Calculated properties

AlGaSb2 (Pca21), Sn substituting for Ga, 1 in 8 by r²SCAN (remark: doubtful: the cells may differ in a second way, such as a distortion that only some of them made, so their differences needn't come from the stated change) -> mean distance between the dopant and its 4 nearest neighbours 2.919 angstrom